{"formula": "UPtGe", "sg": "Pnma", "xc": "r2SCAN", "DOS at EF with SOC [per eV per atom]": 0.68}
{"formula": "SnSbTe2", "sg": "P4/mmm", "xc": "r2SCAN+rVV10", "DOS at EF with SOC [per eV per atom]": 0.57}
{"formula": "MnAg2Au", "sg": "Pmm2", "xc": "r2SCAN", "DOS at EF with SOC [per eV per atom]": 0.34}
{"formula": "Pd2RhTe6", "sg": "C2/m", "xc": "r2SCAN+rVV10", "DOS at EF with SOC [per eV per atom]": 0.35}
{"formula": "PaAs2", "sg": "P4/nmm", "xc": "r2SCAN", "DOS at EF with SOC [per eV per atom]": 0.67}
{"formula": "Pd5Bi4", "sg": "I4/m", "xc": "r2SCAN", "DOS at EF with SOC [per eV per atom]": 0.55}
{"formula": "La4Ge2Te", "sg": "I-42d", "xc": "r2SCAN", "DOS at EF with SOC [per eV per atom]": 0.83}
{"formula": "HfV2", "sg": "I4/mmm", "xc": "r2SCAN", "DOS at EF with SOC [per eV per atom]": 0.90, "cohesion energy calculated with SO coupling [eV atom⁻¹]": 5.09}
{"formula": "ZrVSn", "sg": "P4/nmm", "xc": "r2SCAN", "DOS at EF with SOC [per eV per atom]": 0.50}
{"formula": "Y6AuBr10", "sg": "P-1", "xc": "r2SCAN+rVV10", "DOS at EF with SOC [per eV per atom]": 0.32}
{"formula": "AgSnNb2S4", "sg": "P-3m1", "xc": "r2SCAN", "DOS at EF with SOC [per eV per atom]": 0.20}
{"formula": "HfZr2Ru3", "sg": "P4/mmm", "xc": "r2SCAN", "DOS at EF with SOC [per eV per atom]": 0.22, "cohesion energy calculated with SO coupling [eV atom⁻¹]": 6.69}